{"formula": "YOF(0001) [R-3m] on HfN(100) [Fm-3m]", "xc": "r²SCAN+rVV10", "remark": "this method missed its lab check", "electronic permittivity of the film along the normal": 3.11}